Computed values

At the r2SCAN level, Cr1 Na3 O8 Tl3 (No. 166) shows an effective hole mass parallel to the ab plane of 3.0 m₀.